Simulation summary

Formula; Space group; Theory; Result
Sr4Ru3O12; Pmn21; r²SCAN; "energy above hull 12 meV/atom; cohesive energy 5.22 eV/atom; states at Fermi level 0.28 per eV per atom; unenhanced Sommerfeld coefficient 12.5 mJ/(mol K²); density 5.79 g/cm³"
TiNiGe; Pnma; PET-OMAD-S (machine-learned potential); "lowest optical phonon at the zone centre (negative if imaginary) 108.5 cm⁻¹; mean linear thermal expansion coefficient at 300 K 9.826 10⁻⁶/K; mean Grüneisen parameter at 300 K 1.693; heat capacity at constant pressure at 300 K 69.24 J/(mol K); entropy at 298.15 K 81.00 J/(mol K)"
yttrium oxycarbonate (Y2O2(CO3)); Cmcm; r²SCAN; "isochoric heat capacity (50 K) 18.4 J/(mol K); isochoric heat capacity (100 K) 58.4 J/(mol K); isochoric heat capacity (200 K) 110.4 J/(mol K); isochoric heat capacity (298 K) 137.6 J/(mol K); isochoric heat capacity (600 K) 173.6 J/(mol K); isochoric heat capacity (1000 K) 188.0 J/(mol K)"
Sr6IrSb2; P-62m; r2SCAN+rVV10; "energy above hull 65 meV/atom; cohesive energy 3.50 eV/atom; states at Fermi level 0.38 per eV per atom; unenhanced Sommerfeld coefficient 8.01 mJ/(mol K²); density 5.19 g/cm³"
BaAuP; P6₃/mmc; r2SCAN+rVV10; "energy above hull 0.0 meV/atom; cohesive energy 4.23 eV/atom; states at Fermi level 0.08 per eV per atom; unenhanced Sommerfeld coefficient 0.54 mJ/(mol K²); density 7.98 g/cm³; formation energy with spin-orbit coupling -1.046 eV/atom"
aragonite-type europium(II) carbonate (EuCO3); -; r²SCAN; "isochoric heat capacity (50 K) 21.5 J/(mol K); isochoric heat capacity (100 K) 48.0 J/(mol K); isochoric heat capacity (200 K) 70.0 J/(mol K); isochoric heat capacity (298 K) 82.0 J/(mol K); isochoric heat capacity (600 K) 104.5 J/(mol K); isochoric heat capacity (1000 K) 115.5 J/(mol K)"
Zr₂CoIr₃In₂; C222; PBEsol+DMFT; electronic heat capacity coefficient γ 8.520 mJ/(mol K²)
YNi; Cmcm; PBEsol+DMFT; electronic heat capacity coefficient γ 4.114 mJ/(mol K²)